Simulation summary

Pd5AlSb in #123 by DFT-r2SCAN => Vzz(Al) -0.40 ×10²¹ V/m², η of the EFG at Al 0.00, Al quadrupolar coupling constant CQ (absolute value) 1.42 MHz, highest pure quadrupole resonance frequency of aluminum 0.426 MHz, Vzz(Sb) -1.93 ×10²¹ V/m², η of the EFG at Sb 0.00
TlEuS2 in #166 by r2SCAN+rVV10 => Vzz(Tl) -5.56 ×10²¹ V/m², η of the EFG at Tl 0.00, Vzz(S) 3.62 ×10²¹ V/m², η of the EFG at S 0.00, S quadrupolar coupling constant CQ (absolute value) 6.07 MHz, highest pure quadrupole resonance frequency of sulfur 3.04 MHz